Computed values

tetragonal Al2PdHf2 [No. 127] | r²SCAN | calculated Eg: 0.0 eV
monoclinic InTl2KBr4 [No. 10] | r2SCAN+rVV10 | conduction-band effective mass along b: 0.26 m_e | electron effective mass along [101]: 0.28 m_e | electron effective mass along [10−1]: 0.84 m_e